DFT results

We ran r2SCAN+U shifted to the HSE06 gap on MgMn$_2$(PO$_4$)$_2$F$_2$ (P1, no. 1) and found that its lowest photon energy with direct absorption coefficient α$_{dir}$ ≥ 1 μm⁻¹ is 3.26 eV, its theoretical energy difference ΔE (absorption onset minus band gap) is 0.05 eV, its lowest photon energy with direct absorption coefficient α$_{dir}$ ≥ 10 μm⁻¹ is 3.48 eV, its direct contribution to the absorption coefficient at 589 nm is 0.00 per μm and its η$_{max}$ of an ideal 0.5 μm thick solar cell (direct transitions only) is 2.4 %.